DFT results

1. C17H9Cl2NO3Pb in P-1, (100) surface, ending in Cl over H: r²SCAN+rVV10 directionally averaged tensile surface stress -0.1 N/m